At the r2SCAN+rVV10 level, tetragonal InGaP2(100) [zincblende (110)] with a hexagonal TaSi2(10-10) overlayer shows a d_min (film–substrate) of 2.39 Å and an interface dipole barrier of -0.82 eV. According to r2SCAN+rVV10, tetragonal GeO2(101) with a hexagonal AlB2(0001) overlayer, lattice match 3 has a d_min (film–substrate) of 1.81 Å. According to r2SCAN+rVV10, I41/amd Sn(100) on P3m1 CuScS2(11-20) has a d_min (film–substrate) of 2.66 Å and an interface dipole barrier of -0.19 eV. At the r2SCAN+rVV10 level, Fm-3m Pt(111) on P63/mmc GaS(0001), fit 2 shows a d_min (film–substrate) of 2.29 Å and an interface dipole barrier of 1.28 eV.